{"formula": "Ca4 Se3", "sg": "R-3m, No. 166", "xc": "PET-OMat-S (machine-learned potential)", "cell volume V (hexagonal axes) [Å³]": 617.8, "number of atoms in the cell": 21}
{"formula": "4Ha-niobium diselenide", "xc": "PBE+D3(BJ)", "cell volume V [Å³]": 247.7, "number of atoms in the cell": 12, "volume per atom [Å³]": 20.64}
{"formula": "Ag1 Al4 Co4 Ru1", "sg": "P2/m, No. 10", "xc": "PBEsol", "cell volume V (Z = 1) [Å³]": 128.8, "volume per atom [Å³]": 12.88}
{"formula": "NpRu2Si2", "sg": "I4/mmm", "xc": "r²SCAN", "cell volume V (Z = 2) [Å³]": 167.7}
{"formula": "As6 Ge1 Sn5", "sg": "Cm, No. 8", "xc": "optB88-vdW", "cell volume V [Å³]": 693.1, "number of formula units Z": 2}
{"formula": "C1 Mn2 Zn1", "sg": "R-3m, No. 166", "xc": "PBEsol", "cell volume V (hexagonal axes, 12 atoms) [Å³]": 128.8}
{"formula": "iron trifluoride", "sg": "P6₃22, No. 182", "xc": "r2SCAN+U", "cell volume V (8 atoms) [Å³]": 94.24}
{"formula": "Ge1 Li2 S4 Sn1", "sg": "Cm, No. 8", "xc": "LDA", "cell volume V (16 atoms) [Å³]": 312.2, "volume per atom [Å³]": 19.51}